Calculated properties

DFT-r2SCAN gives K4Cs2I5Br (Amm2, No. 38) (applied [001]–[010] shear of +5.4%) a hole conductivity effective mass (directional harmonic mean) of 1.258 m0, a ΔE vs. the undeformed cell of 1.256 meV atom⁻¹ and a shear stress of 0.159 GPa.
r2SCAN with spin–orbit coupling predicts that holes in SC16 GaAs (Pa-3) (remark: The undoped crystal's own electrons and holes change the coefficient by 10 μV/K or more up to 10¹⁹ per cm³ at 300 K, up to 10¹⁹ at 600 K and up to 10²⁰ at 900 K, and the second set's often at heavier doping and lower temperature too. Those values, of which some even have their sign reversed, hang on the gap, and on giving electrons and holes the same relaxation time. r2SCAN can close a real gap) has a peak relaxation-time-normalized power factor at room temperature of 4.6 ×10¹⁰ W/(m K² s), a peak relaxation-time-normalized power factor at 600 K of 16 ×10¹⁰ W/(m K² s) and a peak relaxation-time-normalized power factor at 900 K of 31 ×10¹⁰ W/(m K² s).
DFT-r2SCAN predicts that Mo3Al3TlO11 (P63mc, No. 186) has a density of 6.53 g/cm3, a ΔE vs. competing phases of 19 meV atom⁻¹ and a cohesive energy of 5.88 eV per atom.
r2SCAN+DMFT at 600 K with a fixed double counting, paramagnetic gives Mn2WTi2C2 (I4/mmm, No. 139) (double counting: fixed, bands: r2scan, kelvin: 600) a DMFT gap in the paramagnetic phase of 0.0 eV, a m*/m_band (DMFT) of 1.38, a Sommerfeld coefficient γ per formula unit from DMFT of 20.6 mJ/(mol K²), a largest long-time local moment (z component, paramagnetic DMFT) of 0.39 Bohr magnetons and a largest single-axis instantaneous local moment from dynamical mean-field theory of 1.82 Bohr magnetons.
r2SCAN with HSE06's shift predicts that Te54Ga26Sb20 glass (remark: a learned potential made the glass) has a real part of the refractive index at 1550 nm of 3.906.
DFT-r2SCAN gives BaSnP2O8 (C2/m, No. 12) (remark: without LO-TO splitting) a top zone-centre optical mode of 1187 cm^-1.
r2SCAN+rVV10 gives TiMn2Se6 (C2/m, No. 12) (remark: has imaginary modes) a most negative phonon frequency of -102 cm^-1.
DFT-r2SCAN gives BaThN2 (P63/mmc) an energy above hull (E_hull) of 0.0 meV atom⁻¹, a cohesive energy of 5.81 eV per atom, a density of 8.40 g/cm3 and an E_form (SOC) of -1.428 eV per atom.
r2SCAN with HSE06 band edges gives interstitial Mo in wolframite-type MgMoO4 (P2/c) (in the growth that favours it most) (remark: further charges may be stable) a formation energy E_f of the defect with charge +3 for a Fermi level at the top of the valence band of -5.72 eV, a formation energy E_f of the defect with charge +2 for a Fermi level at the top of the valence band of -3.78 eV and a formation energy E_f of the defect with charge +1 for a Fermi level at the top of the valence band of -1.02 eV.
DFT-r2SCAN gives Ac3Ni2GaO9 (P-3m1) a Curie temperature of 378 K, a MFA critical temperature Tc of 841 K, a paramagnetic Curie–Weiss temperature of 841 K and a magnon bandwidth W of 1000 meV.
DFT-r2SCAN gives half-Heusler NiTmSb (temperature: 300 K) a median mean free path (MFP) of heat-conducting phonons of 39 nm, a median vg of heat-carrying phonons of 2.3 km s⁻¹ and a τ_median of heat-conducting phonons of 18 ps.
DFT-r2SCAN gives Bi2LuO4Br (P4/mmm, No. 123) a bandgap pressure coefficient αP of -34.8 meV/GPa, a calculated volume deformation potential of the band gap aV of 2.39 eV, a calculated change in the smallest direct energy gap per unit volumetric strain of 1.81 eV and a bulk modulus B of 68.6 GPa.
DFT-r2SCAN gives PdRb2F6 (Fm-3m, No. 225) an energy above hull (E_hull) of 0.0 meV atom⁻¹, a cohesive energy of 3.55 eV per atom and a density of 4.18 g/cm3.
r2SCAN+U predicts that Mo2NpLi2O10 (P-1, No. 2) has a Mo NQCC (absolute value) of 1.79 MHz and a position of the highest-frequency peak in the molybdenum NQR spectrum of 0.491 MHz.
DFT-r2SCAN gives the Chevrel-phase Mo6HgS8 (10-11) surface (half a layer of Hg termination above S) a mean of the two principal surface stresses (tension positive) of -0.4 N/m.
r2SCAN with spin–orbit coupling predicts that conduction electrons in SnZn2SiN4 (I-4, No. 82) has a thermopower S with 1e+18 carriers/cm³ at 900 K of -443 μV/K, a thermopower S with 1e+19 carriers/cm³ at 900 K of -251 μV/K and a thermopower S with 1e+20 carriers/cm³ at 900 K of -96 μV/K.
DFT-r2SCAN gives Cd2SSe (I41/amd) (at 2 GPa) an a-axis length of 5.530 Å, a c of 11.04 Å, a density of 6.608 g/cm3, a mean distance to the closest neighbouring atom of 2.703 Å and an average distance from the Cd site to its 6 nearest neighbors of 2.764 Å.
r2SCAN+rVV10 gives SnGeOF2 (C2/m, No. 12) an oxygen electric field gradient (Vzz) of -8.61 ×10²¹ V/m², a (Vxx − Vyy)/Vzz at the O site of 0.27, an O NQCC (absolute value) of 5.33 MHz, a position of the highest-frequency peak in the oxygen NQR spectrum of 1.58 MHz, a fluorine electric field gradient (Vzz) of 10.2 ×10²¹ V/m² and a (Vxx − Vyy)/Vzz at the F site of 0.17.
r2SCAN with HSE06 band edges predicts that a vacancy on the Si sublattice (V_Si) in YSiSe3 (P21/c, No. 14) (under the most favorable growth conditions for the defect) (remark: further charges may be stable) has an E_form (EF at midgap) of 1.51 eV.
r2SCAN+rVV10 shifted to the HSE06 gap predicts that C26H34N4 (P-1, No. 2) has a calculated absorption onset relative to the band gap of 0.00 eV, an energy at which direct absorption first reaches 10 per micrometre of 3.84 eV, an optical absorption coefficient for vertical transitions at a wavelength of 589 nm of 0.00 per μm and a theoretical maximum power conversion efficiency of a 0.5 μm thick solar cell from direct absorption of 15.5 %.
r2SCAN+D4 predicts that Bi3SbSe6 (P21/m, No. 11) has a magnetization M of 0.00 Bohr magnetons per atom.
r2SCAN+rVV10 shifted to the HSE06 gap gives C2H6NI2 (P-1, No. 2) a n(589 nm) at 54° from the b axis of 1.80, a refractive index at 589 nm at 32° to the c axis of 1.82 and a real part of the refractive index at 589 nm with the electric field 43° off the a axis of 3.47.
DFT-r2SCAN gives InCa (I4/mmm, No. 139) an optical dielectric constant (real part, 633 nm) of -7.8 and an imaginary permittivity ε″ at 633 nm of 15.
r2SCAN+rVV10 gives C13H13BrO3S (P-1, No. 2) a sulfur electric field gradient (Vzz) of -26.6 ×10²¹ V/m², a (Vxx − Vyy)/Vzz at the S site of 0.66, a S NQCC (absolute value) of 44.6 MHz, a position of the highest-frequency peak in the sulfur NQR spectrum of 23.9 MHz, a bromine electric field gradient (Vzz) of 73.6 ×10²¹ V/m² and a (Vxx − Vyy)/Vzz at the Br site of 0.09.